Computed values

Q: What does G0W0 from r2SCAN give for AlS2 [R3m]?
A: The electron IMFP at 5 eV (G0W0) is 1.0 nm, the G0W0 quasiparticle lifetime of holes 2 eV below the Fermi level is 1.7 fs and the G0W0 hole inelastic mean free path at 2 eV is 0.9 nm.